DFT results

crystal; space group; functional; result
ScIn2AlO6; R3, No. 146; GGA-PBE; "unit cell volume (hexagonal axes) 353.6 Å³; number of atoms in the cell 30"
Ba2CaI3Cl3; P31m, No. 157; r2SCAN+rVV10; unit cell volume (Z = 1) 301.7 Å³